Calculated properties

compound & space group & method & result \\
\hline
HfCoZn$_{2}$ intermetallic & Pmmn & r2SCAN meta-GGA & total DOS at the Fermi energy calculated with SOC 0.43 per eV per atom; atomization energy per atom with SOC 3.59 eV atom⁻¹ \\
Pt$_{2}$Ge$_{3}$ (platinum germanide) & R$\bar{3}$c & r2SCAN meta-GGA & total DOS at the Fermi energy calculated with SOC 0.23 per eV per atom \\
NaPdNp$_{2}$S$_{4}$ (sodium palladium neptunium sulfide) & Cmcm & r2SCAN meta-GGA & total DOS at the Fermi energy calculated with SOC 0.35 per eV per atom \\
Zr$_{2}$GaSn intermetallic & P2$_{1}$/m & r2SCAN meta-GGA & total DOS at the Fermi energy calculated with SOC 0.42 per eV per atom \\
Y$_{2}$InPb$_{3}$ intermetallic & Cmmm & r2SCAN meta-GGA & total DOS at the Fermi energy calculated with SOC 0.41 per eV per atom \\
Cu$_{2}$HfAl intermetallic & P6$_{3}$/mmc & r2SCAN meta-GGA & total DOS at the Fermi energy calculated with SOC 0.31 per eV per atom; atomization energy per atom with SOC 4.71 eV atom⁻¹ \\
Ba3Au2Al7 & R-3m & r2SCAN meta-GGA & total DOS at the Fermi energy calculated with SOC 0.46 per eV per atom \\
Y3RhPd2In2Sn & Amm2 & r2SCAN meta-GGA & total DOS at the Fermi energy calculated with SOC 0.70 per eV per atom \\